Crystal, Symmetry, Theory, Result
Ta2O5, Cmmm, SevenNet-0 (machine-learned potential), cell volume (Z = 2) 198.0 Å³
beta-OsP₄, -, r²SCAN, cell volume (Z = 3) 235.1 Å³
Sc₂S, P6₃mc, MACE-MPA-0 (machine-learned potential), unit cell volume (6 atoms) 125.1 Å³
Ga₄P₃Bi, P-43m, PET-MAD-S 1.6 (machine-learned potential), unit-cell volume (Z = 1) 182.8 Å³
La₃RuN₅, P4/ncc, r2SCAN+rVV10, cell volume (36 atoms) 555.8 Å³; volume per atom 15.44 Å³
Cs₂MgSnTe₄, I-42m, WC, cell volume 601.8 Å³; number of atoms in the cell 16
BaMg2Se2S, Imm2, GGA-PBEsol, volume of the conventional unit cell 295.6 Å³; number of atoms in the cell 12
Cu₃PS₂Se₂, Fmm2, SOGGA, conventional cell volume (Z = 4) 579.2 Å³
BaZn2P2, I4/mmm, r2SCAN+rVV10, unit cell volume (Z = 2) 209.4 Å³
orthorhombic perovskite KCaCl₃, -, r2SCAN+rVV10, cell volume (20 atoms) 557.2 Å³
Ga₃SiCN₃, Pm, r²SCAN, volume of the unit cell (Z = 1) 88.24 Å³
TiNb₂Fe₄Al, P4/mmm, GGA-PBEsol, unit cell volume 102.9 Å³; number of formula units Z 1
MgLa₂Pt₂Al₃, Cm, GGA-PBEsol, volume of the unit cell 333.8 Å³; number of formula units Z 2; volume per atom 20.86 Å³
Y₆Al₂N, Fm-3m, PET-MAD-S 1.6 (machine-learned potential), unit-cell volume 888.4 Å³; number of atoms in the cell 36
Sr₃LaIn₄, P4/mmm, GGA-PBEsol, unit cell volume 250.9 Å³; number of atoms in the cell 8
InAlN₂, P3m1, SevenNet-0 (machine-learned potential), unit cell volume 159.1 Å³; number of formula units Z 3
Mg₂Cd₂HgSeTe₄, Cm, SCAN+rVV10, conventional cell volume 651.2 Å³; number of formula units Z 2
Pt₆GeSi₂, Fmmm, r²SCAN, unit cell volume (Z = 4) 570.6 Å³
ordered CuBr₀.₅I₀.₅, P3m1, GGA-PBEsol, volume of the unit cell (4 atoms) 96.20 Å³
NaLiNb₂O₆, R3, GGA-PBE, volume of the unit cell (hexagonal axes) 352.8 Å³; number of formula units Z 3; volume per atom 11.76 Å³
CuFe(CN)₃, P-1, r²SCAN, volume of the unit cell (16 atoms) 254.2 Å³; volume per atom 15.89 Å³
Zr₂WIn, P4/mmm, HSE, unit cell volume 81.65 Å³; number of formula units Z 1
AlGa₃S₆, P1, PET-OMAD-S (machine-learned potential), unit cell volume 213.2 Å³; number of formula units Z 1
Ba₂SrMnO₆, Fm-3m, GGA-PBEsol, unit-cell volume 582.7 Å³; number of atoms in the cell 40; volume per atom 14.57 Å³